Simulation summary

Ba3ZnNb2O9 (space group P-3m1), O vacancy, site 6i at 0.17 0.83 0.68 / r2SCAN with HSE06 band edges (remark: further charges may be stable) / trap level Et − Ev (+2/+1) 3.63 eV / trap level Et − Ev (+1/0) 3.80 eV / trap depth Ec − Et (+1/0) 0.55 eV